Ag2Te (P1) by r2SCAN+rVV10 → unit cell volume (18 atoms) 423.7 Å³
trigonal SnZnSeTe (P3m1) by SevenNet-l3i5 (machine-learned potential) → unit cell volume 128.9 Å³, number of atoms in the cell 4
trigonal Ga2O3 (P-3m1) by DFT-HSE06 → unit cell volume 56.30 Å³, number of atoms in the cell 5, volume per atom 11.26 Å³
orthorhombic Ta3NbW2Ag2 (Pmm2) by DFT-HSE06 → unit cell volume (8 atoms) 138.8 Å³
orthorhombic Y2Sc2BiTe3 (Cmmm) by SOGGA11 → unit cell volume (Z = 2) 450.8 Å³
trigonal NiCu (P-3m1) by DFT-PBEsol → unit cell volume (4 atoms) 43.36 Å³
L11 PtCu (R-3m) by PET-OMat-S (machine-learned potential) → unit cell volume (hexagonal axes, 6 atoms) 83.52 Å³, volume per atom 13.92 Å³
Ca2N (R-3m) by PET-MAD-S 1.6 (machine-learned potential) → unit cell volume (hexagonal axes) 214.8 Å³, number of atoms in the cell 9
orthorhombic GaAl3SbPAs2 (Amm2) by AM05 → unit cell volume 383.3 Å³, number of formula units Z 2
rhombohedral Ga2S3 (R-3) by DFT-PBEsol → unit cell volume (hexagonal axes, 30 atoms) 555.3 Å³
monoclinic InGa2P3 (C2) by DFT-PBEsol → unit cell volume (Z = 4) 521.7 Å³
tetragonal Rb2HgF4 (I4/mmm) by DFT-r2SCAN → unit cell volume (14 atoms) 289.8 Å³, volume per atom 20.70 Å³
hexagonal BaPd3Zn2 (P6/mmm) by DFT-r2SCAN → unit cell volume (18 atoms) 345.2 Å³
tetragonal Nb5Pt2 (I4/mmm) by rMS-RPBEl → unit cell volume (Z = 2) 240.2 Å³, volume per atom 17.16 Å³
GaAlAsSb (Pm) by DFT-PBEsol → unit cell volume 207.1 Å³, number of atoms in the cell 8
cubic LiYRhSb (F-43m) by DFT-PBEsol → unit cell volume (16 atoms) 283.0 Å³, volume per atom 17.69 Å³
monoclinic Nb10PbSi (C2/m) by HSE12s → unit cell volume 429.2 Å³, number of formula units Z 2
monoclinic Cu4Ag2Al9 (C2/m) by EAM (force field) → unit cell volume (30 atoms) 466.5 Å³
monoclinic Ca2ScAgTe4 (P2/m) by optB88-vdW → unit cell volume (8 atoms) 236.8 Å³
Heusler Ru2TaGa (Fm-3m) by DFT-r2SCAN → unit cell volume (Z = 4) 232.6 Å³
CoPtCuAl5 (P4mm) by DFT-PBEsol → unit cell volume (Z = 1) 109.8 Å³
tetragonal LiCdAsO4 (I-4) by PET-OMat-S (machine-learned potential) → unit cell volume 210.8 Å³, number of atoms in the cell 14, volume per atom 15.06 Å³
orthorhombic YAsTe (Pnma) by DFT-PBEsol → unit cell volume (Z = 4) 289.5 Å³
tetragonal NiRh (I4_1/amd) by DFT-r2SCAN → unit cell volume 99.36 Å³, number of formula units Z 4